First-principles data

| Formula | Space group | Method | V/N [Å³ per atom] |
|---|---|---|---|
| potassium sodium plutonium bromide (KNaPuBr6) | P-31c | r2SCAN+U | 37.1 |